DFT results

LiIn5O8 [F-43m] / r²SCAN+rVV10 / cell volume V 730.2 Å³ / number of atoms in the cell 56 / volume per atom 13.04 Å³